At the r²SCAN level, rhombohedral Ta₂PtC (space group No. 166) shows a states at the Fermi level per eV per atom of its element (Ta 5d) of 0.65, a states at the Fermi level per eV per atom of its element (Pt 5d) of 0.69 and a states at the Fermi level per eV per atom of its element (C 2p) of 0.080. At the r2SCAN+rVV10 level, a film of Ta₃AlC₂(0001) [P6₃/mmc] on SrAgP(101̄0) [P6₃/mmc] shows a shortest distance across of 2.45 Å and an interface dipole of 1.39 eV. At the HSE level, orthorhombic LiPbPaS₄ (space group No. 74) shows a computed least direct gap of 2.17 eV, a computed band gap with spin-orbit coupling of 1.95 eV and a computed least direct gap with spin-orbit coupling of 1.98 eV. According to PBEsol+DMFT, tetragonal HfCo₄Ga₃ (space group No. 139) has a largest lasting moment of a d shell in the paramagnet of 0.223 μB, a largest instantaneous moment of a d shell of 1.392 μB and a mass enhancement of the quasiparticles of 1.460. According to r²SCAN, the olivine Mn₂GeS₄ (121) surface (S-terminated, with 2 S beneath) has a surface energy of 0.49 J/m2. According to r²SCAN, tetragonal ordered CuIn₀.₅Al₀.₅Se₂ (space group No. 121) has a field gradient Vzz (Cu) of -0.91 ×10²¹ V/m², a field gradient's asymmetry (Cu) of 0.00, a quadrupole coupling size (Cu) of 4.86 MHz, a highest NQR line (Cu) of 2.43 MHz, a field gradient Vzz (In) of 3.15 ×10²¹ V/m² and a field gradient's asymmetry (In) of 0.00. At the r2SCAN+U level, orthorhombic SrSCl (space group No. 71) shows a volume of 27.7 Å³/atom. According to r2SCAN+rVV10, monoclinic Tl₂ZrI₂Br₄ (space group No. 12) has a computed least direct gap of 2.50 eV and a computed band gap with spin-orbit coupling of 2.31 eV. According to r2SCAN+rVV10 with HSE06 band edges, Se substituting for Br (Se_Br) in monoclinic C₁₂H₁₈Br₄ (space group No. 9) (Wyckoff 4a, (x, y, z) = (0.29, 0.46, 0.64), μ_i fixed by the compound's decomposition products) has a formation energy with Fermi level at valence band top (charge +1) of 1.22 eV, a formation energy with Fermi level at valence band top (charge 0) of 1.47 eV and a formation energy with Fermi level at valence band top (charge -1) of 4.27 eV. According to TM, monoclinic CrTaN₂ (space group No. 8) has a volume of 9.8 Å³/atom. According to r2SCAN+U shifted to the HSE06 gap, monoclinic MgNiF₅ (space group No. 14) has an onset of direct absorption at 1 per μm of 3.65 eV, a computed onset above band gap of 0.13 eV, an onset of direct absorption at 10 per μm of 4.56 eV, a direct absorption at 589 nm of 0.00 per μm and an efficiency of an ideal solar cell 0.5 μm thick by direct absorption of 0.7 %. At the r²SCAN level, the monoclinic NiV₄S₈ (001) surface (space group No. 12) (terminated by 2 S, with V beneath and, on the other side, S-terminated, with S and 2 V beneath) shows a mean surface energy of 0.58 J/m² and a mean tensile surface stress averaged over directions of 1.1 N/m.